- stannite-type Cu2HgSnTe4: r²SCAN cell volume V (16 atoms) 487.4 Å³
- BaNi2P2 (I4/mmm): PET-OMAD-S (machine-learned potential) cell volume V (10 atoms) 177.6 Å³
- monoclinic Mg3Cd3S4Se2 (Cm): WC cell volume V (Z = 2) 473.6 Å³, volume per atom 19.73 Å³
- tetragonal LaHgAsO (P4/nmm): r²SCAN cell volume V (8 atoms) 166.7 Å³